Simulation summary

With DFT-r2SCAN, we obtain for the Ca-In-Al compound CaIn5Al (P4/mmm, No. 123) an absorption cross section per unit volume of a small sphere in water from 400 to 700 nm of 12 μm²/μm³ and an absorption cross section per unit volume of a small sphere in water from 700 to 1350 nm of 2.1 μm²/μm³.
With DFT-r2SCAN, we obtain for Ba2Zn4GeSi3 (P-4m2) an absorption cross section per unit volume of a small sphere in water from 400 to 700 nm of 11 μm²/μm³ and an absorption cross section per unit volume of a small sphere in water from 700 to 1350 nm of 6.9 μm²/μm³.
Calculations on the Y-Mg-Ag-Au compound YMgAgAu (F-43m, No. 216) with DFT-r2SCAN yield an absorption cross section per unit volume of a small sphere in water from 400 to 700 nm of 34 μm²/μm³ and an absorption cross section per unit volume of a small sphere in water from 700 to 1350 nm of 3.6 μm²/μm³.
Calculations on BiY4PSe2 (P2/m, No. 10) with r2SCAN+rVV10 yield an absorption cross section per unit volume of a small sphere in water from 400 to 700 nm of 12 μm²/μm³ and an absorption cross section per unit volume of a small sphere in water from 700 to 1350 nm of 15 μm²/μm³.
Calculations on the Sc-Ir-Ga compound Sc6IrGa5 (Cmmm, No. 65) with DFT-r2SCAN yield an absorption cross section per unit volume of a small sphere in water from 400 to 700 nm of 14 μm²/μm³ and an absorption cross section per unit volume of a small sphere in water from 700 to 1350 nm of 3.7 μm²/μm³.
With DFT-r2SCAN, we obtain for the barium copper nitride Ba2CuN2 (I4/mmm, No. 139) an absorption cross section per unit volume of a small sphere in water from 400 to 700 nm of 9.6 μm²/μm³ and an absorption cross section per unit volume of a small sphere in water from 700 to 1350 nm of 14 μm²/μm³.
Calculations on the Mg-Ni-Pt-Zn compound Mg2Ni2PtZn5 (P4/mbm, No. 127) with DFT-r2SCAN yield an absorption cross section per unit volume of a small sphere in water from 400 to 700 nm of 17 μm²/μm³ and an absorption cross section per unit volume of a small sphere in water from 700 to 1350 nm of 5.3 μm²/μm³.
Calculations on the Ca-Zn compound CaZn8 (I4/mmm, No. 139) with DFT-r2SCAN yield an absorption cross section per unit volume of a small sphere in water from 400 to 700 nm of 8.4 μm²/μm³ and an absorption cross section per unit volume of a small sphere in water from 700 to 1350 nm of 1.7 μm²/μm³.
Calculations on the Nb-Ni-Zn compound NbNi2Zn (P4/mmm, No. 123) with DFT-r2SCAN yield an absorption cross section per unit volume of a small sphere in water from 400 to 700 nm of 16 μm²/μm³ and an absorption cross section per unit volume of a small sphere in water from 700 to 1350 nm of 4.1 μm²/μm³.
Calculations on the yttrium iridium sulfide Y7Ir2S2 (Imm2, No. 44) with DFT-r2SCAN yield an absorption cross section per unit volume of a small sphere in water from 400 to 700 nm of 18 μm²/μm³ and an absorption cross section per unit volume of a small sphere in water from 700 to 1350 nm of 6.6 μm²/μm³.
Calculations on the terbium nickel germanide TbNi2Ge2 (I4/mmm, No. 139) with DFT-r2SCAN yield an absorption cross section per unit volume of a small sphere in water from 400 to 700 nm of 20 μm²/μm³ and an absorption cross section per unit volume of a small sphere in water from 700 to 1350 nm of 8.7 μm²/μm³.
With DFT-r2SCAN, we obtain for Co4PdSe8 (F-43m) an absorption cross section per unit volume of a small sphere in water from 400 to 700 nm of 17 μm²/μm³ and an absorption cross section per unit volume of a small sphere in water from 700 to 1350 nm of 8.9 μm²/μm³.
With DFT-r2SCAN, we obtain for the lithium palladium hydride LiPdH (P4/mmm, No. 123) an absorption cross section per unit volume of a small sphere in water from 400 to 700 nm of 17 μm²/μm³ and an absorption cross section per unit volume of a small sphere in water from 700 to 1350 nm of 19 μm²/μm³.
Calculations on the strontium gold aluminum silicide SrAu4Al8Si (P4mm, No. 99) with DFT-r2SCAN yield an absorption cross section per unit volume of a small sphere in water from 400 to 700 nm of 16 μm²/μm³ and an absorption cross section per unit volume of a small sphere in water from 700 to 1350 nm of 7.1 μm²/μm³.
Calculations on Cr2P (dichromium phosphide) (P-62m, No. 189) with DFT-r2SCAN yield an absorption cross section per unit volume of a small sphere in water from 400 to 700 nm of 12 μm²/μm³ and an absorption cross section per unit volume of a small sphere in water from 700 to 1350 nm of 6.0 μm²/μm³.
With DFT-r2SCAN, we obtain for the Sc-Au compound ScAu (P21/m, No. 11) an absorption cross section per unit volume of a small sphere in water from 400 to 700 nm of 24 μm²/μm³ and an absorption cross section per unit volume of a small sphere in water from 700 to 1350 nm of 4.7 μm²/μm³.
Calculations on the Pd-Cu-Zn compound PdCu5Zn6 (Cmmm, No. 65) with DFT-r2SCAN yield an absorption cross section per unit volume of a small sphere in water from 400 to 700 nm of 29 μm²/μm³ and an absorption cross section per unit volume of a small sphere in water from 700 to 1350 nm of 0.60 μm²/μm³.
With DFT-r2SCAN, we obtain for the La-Au-In compound La2AuIn7 (P4mm, No. 99) an absorption cross section per unit volume of a small sphere in water from 400 to 700 nm of 12 μm²/μm³ and an absorption cross section per unit volume of a small sphere in water from 700 to 1350 nm of 4.0 μm²/μm³.
With DFT-r2SCAN, we obtain for the Ca-La-Pt compound CaLa2Pt2 (P4/mbm, No. 127) an absorption cross section per unit volume of a small sphere in water from 400 to 700 nm of 21 μm²/μm³ and an absorption cross section per unit volume of a small sphere in water from 700 to 1350 nm of 5.9 μm²/μm³.
With DFT-r2SCAN, we obtain for HfPd6Zn5 (Cmmm) an absorption cross section per unit volume of a small sphere in water from 400 to 700 nm of 15 μm²/μm³ and an absorption cross section per unit volume of a small sphere in water from 700 to 1350 nm of 5.6 μm²/μm³.
Calculations on Ni2TiIn (Fm-3m) with DFT-r2SCAN yield an absorption cross section per unit volume of a small sphere in water from 400 to 700 nm of 9.8 μm²/μm³ and an absorption cross section per unit volume of a small sphere in water from 700 to 1350 nm of 6.5 μm²/μm³.
Calculations on Ba3Ge2Bi2 (Immm, No. 71) with r2SCAN+rVV10 yield an absorption cross section per unit volume of a small sphere in water from 400 to 700 nm of 13 μm²/μm³ and an absorption cross section per unit volume of a small sphere in water from 700 to 1350 nm of 6.8 μm²/μm³.
Calculations on the Y-Ni-Pd-Ga compound YNiPd2Ga4 (R-3m, No. 166) with DFT-r2SCAN yield an absorption cross section per unit volume of a small sphere in water from 400 to 700 nm of 20 μm²/μm³ and an absorption cross section per unit volume of a small sphere in water from 700 to 1350 nm of 6.4 μm²/μm³.
With DFT-r2SCAN, we obtain for the barium platinum tin arsenide Ba2Pt4SnAs3 (P-4m2, No. 115) an absorption cross section per unit volume of a small sphere in water from 400 to 700 nm of 23 μm²/μm³ and an absorption cross section per unit volume of a small sphere in water from 700 to 1350 nm of 7.6 μm²/μm³.
With DFT-r2SCAN, we obtain for the Hf-Ru-Rh compound Hf4RuRh3 (I4/mmm, No. 139) an absorption cross section per unit volume of a small sphere in water from 400 to 700 nm of 17 μm²/μm³ and an absorption cross section per unit volume of a small sphere in water from 700 to 1350 nm of 7.2 μm²/μm³.
With DFT-r2SCAN, we obtain for MgCu2-type Pt2Yb an absorption cross section per unit volume of a small sphere in water from 400 to 700 nm of 16 μm²/μm³ and an absorption cross section per unit volume of a small sphere in water from 700 to 1350 nm of 5.4 μm²/μm³.
Calculations on RuPt5 (P4/mmm) with DFT-r2SCAN yield an absorption cross section per unit volume of a small sphere in water from 400 to 700 nm of 9.5 μm²/μm³ and an absorption cross section per unit volume of a small sphere in water from 700 to 1350 nm of 1.6 μm²/μm³.
With DFT-r2SCAN, we obtain for the Zr-Pt-Au compound Zr2Pt9Au (P4/mmm, No. 123) an absorption cross section per unit volume of a small sphere in water from 400 to 700 nm of 11 μm²/μm³ and an absorption cross section per unit volume of a small sphere in water from 700 to 1350 nm of 3.8 μm²/μm³.
With DFT-r2SCAN, we obtain for the Y-Ni-In compound Y2Ni2In (P4/mbm, No. 127) an absorption cross section per unit volume of a small sphere in water from 400 to 700 nm of 18 μm²/μm³ and an absorption cross section per unit volume of a small sphere in water from 700 to 1350 nm of 5.5 μm²/μm³.
Calculations on the Ti-Mo-Co compound Ti2MoCo (P4/mmm, No. 123) with DFT-r2SCAN yield an absorption cross section per unit volume of a small sphere in water from 400 to 700 nm of 9.8 μm²/μm³ and an absorption cross section per unit volume of a small sphere in water from 700 to 1350 nm of 4.7 μm²/μm³.
Calculations on Y2SbS (R-3m, No. 166) with r2SCAN+rVV10 yield an absorption cross section per unit volume of a small sphere in water from 400 to 700 nm of 15 μm²/μm³ and an absorption cross section per unit volume of a small sphere in water from 700 to 1350 nm of 14 μm²/μm³.
With DFT-r2SCAN, we obtain for La2Mg4NiRu (Amm2) an absorption cross section per unit volume of a small sphere in water from 400 to 700 nm of 16 μm²/μm³ and an absorption cross section per unit volume of a small sphere in water from 700 to 1350 nm of 5.0 μm²/μm³.